Mg$_4$Mo$_3$O$_{12}$ (Pnma)
functional: r2SCAN+U
log moment slope with log volume: 0.11
hydrostatic bulk modulus: 98.1 GPa

Ta$_6$Mn$_5$Fe (Immm)
functional: r²SCAN
log moment slope with log volume: 3.45
hydrostatic bulk modulus: 246 GPa

ZnMn$_2$Se$_4$ (Fd$\bar{3}$m)
functional: r²SCAN
log moment slope with log volume: 0.49
hydrostatic bulk modulus: 68.6 GPa

LaMnNiGe$_2$ (I$\bar{4}$m2)
functional: r²SCAN
log moment slope with log volume: 0.36
hydrostatic bulk modulus: 100 GPa

V$_3$Ni$_4$Pt$_4$ (Immm)
functional: r²SCAN
log moment slope with log volume: 4.02
hydrostatic bulk modulus: 245 GPa

Nb$_2$Te$_3$Se (P$\bar{6}$m2)
functional: r2SCAN+rVV10
log moment slope with log volume: 1.85
hydrostatic bulk modulus: 29.6 GPa

Ca3Ga3Sn2O12 (Ia-3d)
functional: r²SCAN
log moment slope with log volume: 0.09
hydrostatic bulk modulus: 129 GPa

Ag$_2$Fe(BO$_3$)$_2$ (P$\bar{1}$)
functional: r2SCAN+U
log moment slope with log volume: 0.06
hydrostatic bulk modulus: 110 GPa